Simulation summary

compound & symmetry & functional & result & lab value \\
\hline
KNa$_{2}$NpI$_{6}$ & R3, No. 146 & r²SCAN+rVV10 & cohesive energy 3.14 eV/atom; density 4.35 g/cm³; formation energy with spin-orbit coupling -1.424 eV/atom & - \\
CaLa$_{2}$Y$_{2}$ & P4/mbm, No. 127 & r2SCAN & cohesive energy 3.54 eV/atom; density 4.46 g/cm³ & - \\
Pu$_{3}$B$_{2}$N$_{4}$ & Immm, No. 71 & r2SCAN & cohesive energy 6.00 eV/atom; density 11.97 g/cm³; formation energy with spin-orbit coupling -1.415 eV/atom & - \\
rhombohedral Na3Ce3US8 & R-3m & r²SCAN+rVV10 & cohesive energy 5.13 eV/atom; density 4.22 g/cm³ & - \\
CaTe (calcium monotelluride) & P6$_{3}$/mmc, No. 194 & AFQMC & cohesive energy 3.955 eV/atom & CaTe (Fm-3m): cohesive energy 662 kJ/mol (heats of formation) \\
PaPuBr$_{5}$ & P2$_{1}$/m, No. 11 & r²SCAN+rVV10 & cohesive energy 4.28 eV/atom; density 6.83 g/cm³; formation energy with spin-orbit coupling -1.670 eV/atom & - \\
LaCeCu$_{2}$O$_{2}$Te$_{2}$ & P4mm, No. 99 & r2SCAN & cohesive energy 5.28 eV/atom; density 7.13 g/cm³; formation energy with spin-orbit coupling -2.036 eV/atom & - \\
Y$_{3}$ZnGe$_{2}$ & Pnma, No. 62 & r2SCAN & cohesive energy 4.42 eV/atom; density 5.69 g/cm³ & - \\
Ba$_{2}$Ca$_{5}$ & R$\bar{3}$m, No. 166 & r2SCAN & cohesive energy 2.04 eV/atom; density 2.34 g/cm³ & - \\
CuMgPuSe$_{3}$ & P2$_{1}$/m, No. 11 & r2SCAN & cohesive energy 4.07 eV/atom; density 7.09 g/cm³; formation energy with spin-orbit coupling -1.310 eV/atom & - \\
AsSeCl & P2$_{1}$/m, No. 11 & AFQMC & cohesive energy 2.708 eV/atom & - \\
Ba8Sr2Mg & C2/m & r2SCAN & cohesive energy 1.97 eV/atom; density 3.26 g/cm³ & - \\
Ba$_{2}$Ir$_{2}$GeSi & P4mm, No. 99 & r²SCAN+rVV10 & cohesive energy 5.49 eV/atom; density 7.54 g/cm³; formation energy with spin-orbit coupling -0.715 eV/atom & - \\